GGA-PBEsol gives ordered Mg0.5Zn0.5Te in No. 115 ((001)-plane biaxial strain: -3%) a second-order elastic constant C33 of 73.04 GPa, a second-order elastic constant C44 of 18.67 GPa, a strain-induced change in total energy of 9.818 meV/atom, a ν (Hill average) of 0.358, an aggregate compressional wave velocity VP of 3.764 km/s and an isotropic aggregate VS of 1.768 km/s.
GGA-PBEsol gives NaInO2 in R-3m (-1.5% uniaxial strain along [0001]) a second-order elastic constant C33 of 149.6 GPa, a second-order elastic constant C44 of 49.17 GPa, a strain-induced change in total energy of 1.335 meV/atom, a uniaxial stress σ (positive in tension) of -2.009 GPa, a ν (Hill average) of 0.254 and an aggregate compressional wave velocity VP of 5.695 km/s.